| crystal | symmetry | method | remark | result |
|---|---|---|---|---|
| Ba₂O₇Ta₂ | Imma | PET-MAD-S 1.6 (machine-learned potential) | - | unit cell volume 652.3 Å³; number of atoms in the cell 44 |
| Co₂Fe₃ | P3̄m1 | PET-OMat-S (machine-learned potential) | - | unit cell volume 63.79 Å³; number of atoms in the cell 5 |
| Cu₂HgS₄Sb | I4̄2m | PET-MAD-S 1.6 (machine-learned potential) | - | unit cell volume 350.4 Å³; number of formula units Z 2 |
| Zn3N2 | R-3m | DFT-r2SCAN | - | unit cell volume (hexagonal axes, 15 atoms) 194.2 Å³; volume per atom 12.95 Å³ |
| gamma-VH2 | Fm-3m | DFT-PBEsol | - | unit cell volume (Z = 4) 72.25 Å³; volume per atom 6.021 Å³ |
| CSeTiV | Pnma | DFT-PBE | - | unit cell volume 206.4 Å³; number of atoms in the cell 16 |
| CrTa₃ | P4/mmm | DFT-PBEsol | - | unit cell volume 64.46 Å³; number of formula units Z 1; volume per atom 16.11 Å³ |
| CrS₄Zn₂ | P1 | rev-vdW-DF2 | not the ground state | unit cell volume 295.1 Å³; number of atoms in the cell 14 |
| AlCrFO₄ | Pnna | r2SCAN+rVV10 | - | unit cell volume (Z = 8) 839.4 Å³ |
| theta-Al2O3 | C2/m | rigid-ion Morse (force field) | - | unit cell volume 178.7 Å³; number of atoms in the cell 20 |
| Hg₅PbS₃Se₃ | Cm | DFT-PBEsol | - | unit cell volume 674.3 Å³; number of atoms in the cell 24; volume per atom 28.10 Å³ |
| AlCsF₆Mg | Imma | DFT-r2SCAN | - | unit cell volume (36 atoms) 508.0 Å³ |
| δ-NW | P6̄m2 | RPBE | - | unit cell volume 20.94 Å³; number of formula units Z 1 |
| PbSeSnTe | C2 | PET-OMat-S (machine-learned potential) | - | unit cell volume (Z = 4) 517.1 Å³ |
| O₃Sb₂ | Imm2 | DFT-PBE | - | unit cell volume 484.2 Å³; number of formula units Z 4; volume per atom 24.21 Å³ |
| GaO₂Sn | R3̄m | DFT-r2SCAN | - | unit cell volume (hexagonal axes) 159.1 Å³; number of formula units Z 3; volume per atom 13.26 Å³ |